GGA-PBEsol gives TaRu2In (Fm-3m) (remark: doubtful: the average over energy may be far from the value at the Fermi level itself, and can even change the other way) an electronic density of states near the Fermi level (within about 0.2 eV) of 0.162 states/eV per atom.